tetragonal NbTa<sub>3</sub> (P4/mmm) by r²SCAN -> mean atoms-in-molecules (AIM) charge on Ta -0.05 e, mean atoms-in-molecules (AIM) charge on Nb 0.16 e
dolomite-type BaTi(BO3)2 (R-3) by DD-r²SCANH with spin-orbit coupling -> calculated electronic band gap 5.44 eV
tetragonal SnGaAu<sub>4</sub>Sb<sub>2</sub> (I4/mmm) by r²SCAN -> dip position in the reflection spectrum 610 nm, dip reflectance 77 %
trigonal Mg<sub>7</sub>CaO<sub>8</sub> (P3m1) by optB88-vdW -> calculated minimum vertical band gap 3.264 eV